compound; symmetry; case; method; result
La2Au4ZnSi3; P-4m2; -; r²SCAN; "C11 183 GPa; C12 60.4 GPa; C13 96.4 GPa; C33 155 GPa; C44 60.1 GPa; C66 39.4 GPa"
NaYO2; P63/mmc; -; HSE06+BSE; real part of the complex refractive index at 589 nm with excitonic effects 1.988
Sc6Pd5Ga; Cmmm; -; r²SCAN; "interband contribution to ε2 at 0.5 eV 59; interband contribution to ε2 at 0.75 eV 34; interband contribution to ε2 at 1 eV 17; interband contribution to ε2 at 1.25 eV 9.7; interband contribution to ε2 at 1.5 eV 8.2; interband contribution to ε2 at 2 eV 6.1"
BN; F-43m; C on N's site; r2SCAN+rVV10, against HSE06's band edges; "EA − EV 1.29 eV; depth of the deepest C level 1.29 eV"
YAl3N4; Cm; at 600 K; r²SCAN; "lattice component of thermal conductivity (κl) 13 W/(m K); phonon thermal conductivity of the isotopically pure crystal 13 W/(m K); lattice thermal conductivity at a grain size of 100 nm 9.2 W/(m K); phononic thermal diffusivity 4.1 mm²/s; heat capacity at constant volume (Cv) 3.04 MJ/(m³ K); heat-capacity-weighted anharmonic phonon linewidth as a percentage of frequency 1.4"
B2Cl3I3; P-6; at 1 GPa; LDA; lowest optical phonon frequency at Γ (imaginary shown as negative) 42.25 cm-1
2H-MoSe2; -; Fe dopant on a Mo site (FeMo); r2SCAN+rVV10 with HSE06 band edges; "zero-phonon line (ZPL) for hole capture at q = -1 0.75 eV; lattice relaxation energy for hole capture by the -1 charge state 0.05 eV; peak emission energy Eem for hole capture at charge -1 (if radiative) 0.70 eV; spectral width of the emission at T = 300 K (h⁺ capture, initial q = -1) 0.12 eV"
LaYAg2Bi4; P4mm; -; r2SCAN+rVV10; N(EF) 0.40 per eV per atom